Calculated properties

r2SCAN+rVV10 run on Cs3LaSm2S6 (C2/m) finished: formation energy = -2.17 eV/atom